{"compound": "m-ZrO2", "system": "La_Zr-Sc_Zr associate", "method": "HSE06", "remark": "the host may rearrange around La_Zr–Sc_Zr(+1); a lower state of La_Zr–Sc_Zr(+1) may be missing; shallow levels aren't counted", "highest stable charge state [e]": 1}
{"compound": "cubic ZnSe", "system": "Cl_Se-H_i associate", "method": "HSE06", "remark": "Cl_Se–H_i(+2) is lower with its parts further apart; shallow levels aren't counted", "highest stable charge state [e]": 2}
{"compound": "α-quartz SiO2", "system": "Al_Si-Cu_i associate", "method": "HSE06", "remark": "shallow levels aren't counted", "highest stable charge state [e]": 1}
{"compound": "alpha-Ge", "system": "N_Ge-Si_Ge associate", "method": "HSE06", "remark": "shallow levels aren't counted", "highest stable charge state [e]": 1, "lowest stable net charge [e]": -1}